Calculated properties

La7Ir5In6Ge3 [P-6, no. 174] | DFT (r2SCAN) | indium 5s occupation number per atom: 1.2 | mean energy of the filled indium 5s states measured from the Fermi level: -5.60 eV | indium 5p occupation number per atom: 2.0 | mean energy of the filled indium 5p states measured from the Fermi level: -2.51 eV | germanium 4s occupation number per atom: 1.3 | mean energy of the filled germanium 4s states measured from the Fermi level: -8.61 eV
Tl3Mn2ScSe6 [C2/m, no. 12] | DFT (r2SCAN) | selenium 4p occupation number per atom: 4.7 | mean energy of the filled selenium 4p states measured from the Fermi level: -2.70 eV
LaYRh4 [F-43m, no. 216] | DFT (r2SCAN) | rhodium 4d occupation number per atom: 8.3 | mean energy of the filled rhodium 4d states measured from the Fermi level: -2.42 eV
Zn4TeSe3 [P-43m, no. 215] | r²SCAN+rVV10 | zinc 3d occupation number per atom: 10 | centre of gravity of the occupied Zn 3d states with respect to the top of the valence band: -6.62 eV | tellurium 5s occupation number per atom: 1.9 | centre of gravity of the occupied Te 5s states with respect to the top of the valence band: -11.00 eV | tellurium 5p occupation number per atom: 5.1 | centre of gravity of the occupied Te 5p states with respect to the top of the valence band: -2.16 eV
LaMgIn5 [P4/mmm, no. 123] | DFT (r2SCAN) | indium 5p occupation number per atom: 2.0 | mean energy of the filled indium 5p states measured from the Fermi level: -2.67 eV
Rb5KH6 [C2/m] | r²SCAN+rVV10 | rubidium 4p occupation number per atom: 6.0 | centre of gravity of the occupied Rb 4p states with respect to the top of the valence band: -10.46 eV | potassium 3p occupation number per atom: 6.0 | centre of gravity of the occupied K 3p states with respect to the top of the valence band: -13.15 eV | hydrogen 1s occupation number per atom: 1.6 | centre of gravity of the occupied H 1s states with respect to the top of the valence band: -0.47 eV
C32H26CrN6S8 [P-1, no. 2] | r²SCAN+rVV10 | carbon 2p occupation number per atom: 2.6 | centre of gravity of the occupied C 2p states with respect to the top of the valence band: -5.76 eV | sulfur 3p occupation number per atom: 4.0 | centre of gravity of the occupied S 3p states with respect to the top of the valence band: -3.74 eV
Ru3Pt2 [C2/m] | DFT (r2SCAN) | ruthenium 4d occupation number per atom: 7.2 | mean energy of the filled ruthenium 4d states measured from the Fermi level: -3.05 eV | platinum 5d occupation number per atom: 8.8 | mean energy of the filled platinum 5d states measured from the Fermi level: -4.28 eV
ScZrTe4 [P2/m, no. 10] | r²SCAN+rVV10 | scandium 3d occupation number per atom: 1.8 | mean energy of the filled scandium 3d states measured from the Fermi level: -1.69 eV | zirconium 4d occupation number per atom: 2.9 | tellurium 5s occupation number per atom: 1.8 | mean energy of the filled tellurium 5s states measured from the Fermi level: -10.42 eV | tellurium 5p occupation number per atom: 4.4
Sr2Au3GaGe4 [P-4m2] | DFT (r2SCAN) | germanium 4s occupation number per atom: 1.6 | mean energy of the filled germanium 4s states measured from the Fermi level: -8.53 eV | germanium 4p occupation number per atom: 3.1 | mean energy of the filled germanium 4p states measured from the Fermi level: -3.31 eV
C20H42S2 [P-1, no. 2] | r²SCAN+rVV10 | carbon 2p occupation number per atom: 3.2 | hydrogen 1s occupation number per atom: 0.7 | centre of gravity of the occupied H 1s states with respect to the top of the valence band: -4.96 eV | sulfur 3p occupation number per atom: 4.4 | centre of gravity of the occupied S 3p states with respect to the top of the valence band: -2.49 eV
LaZn2Sn2 [I4/mmm, no. 139] | DFT (r2SCAN) | tin 5s occupation number per atom: 1.6 | mean energy of the filled tin 5s states measured from the Fermi level: -7.59 eV | tin 5p occupation number per atom: 3.1 | mean energy of the filled tin 5p states measured from the Fermi level: -3.33 eV